At the r2SCAN+rVV10 level, Ca2CdCl6 (space group C2/m) shows a unit cell volume (18 atoms) of 479.0 Å³.
According to HSE06, Ag4Br3I (space group Pm-3m) has a cell volume of 207.3 Å³ and a number of formula units Z of 1.
At the HSE06+D3 level, cadmium thiogallate (CdGa2S4) (space group P-4m2) shows a cell volume (7 atoms) of 155.5 Å³.
At the r2SCAN level, MAX-phase Ti2GeC shows a cell volume V of 106.4 Å³, a number of formula units Z of 2 and a volume per atom of 13.30 Å³.
At the PBE+D3(BJ) level, NbWS2Se2 (space group Cm) shows a unit cell volume of 462.5 Å³, a number of atoms in the cell of 24 and a volume per atom of 19.27 Å³.
At the r2SCAN+rVV10 level, (NH4)2HPO3·H2O (space group P21/c) shows a unit cell volume (Z = 4) of 622.8 Å³.
At the PBE level, SnPbSe2 (space group R-3m) shows a volume of the conventional unit cell (hexagonal axes, 12 atoms) of 345.5 Å³ and a volume per atom of 28.79 Å³.
At the EAM (force field) level, L11 PtCu (space group R-3m) shows a unit cell volume (hexagonal axes) of 76.86 Å³ and a number of atoms in the cell of 6.
According to r2SCAN+SOC, Mo5ZrGe2 (space group P-4m2) has a unit cell volume (8 atoms) of 125.8 Å³.
At the PBE level, SrPbHf2O6 (space group P4/mmm) shows a unit cell volume (10 atoms) of 142.1 Å³ and a volume per atom of 14.21 Å³.
At the r2SCAN level, Zn4Ag4PdMg (space group R-3m) shows a unit cell volume (hexagonal axes) of 466.8 Å³, a number of atoms in the cell of 30 and a volume per atom of 15.56 Å³.
According to PET-OMAD-S (machine-learned potential), Y3Sc2Al3N8 (space group Cm) has a volume of the conventional unit cell of 362.0 Å³ and a number of formula units Z of 2.
At the MACE-MPA-0 (machine-learned potential) level, La2Co2RhNi (space group C2/m) shows a conventional cell volume of 206.3 Å³ and a number of atoms in the cell of 12.
According to r2SCAN, Ta4Nb2Fe7H3 (space group R32) has a cell volume V (hexagonal axes) of 591.8 Å³, a number of formula units Z of 3 and a volume per atom of 12.33 Å³.
At the r2SCAN level, Al6Zn2Ni (space group P-62m) shows a volume of the conventional unit cell of 135.1 Å³ and a number of formula units Z of 1.
According to PBEsol, Zr4AsSeS4 (space group Cm) has a volume of the unit cell (20 atoms) of 420.9 Å³.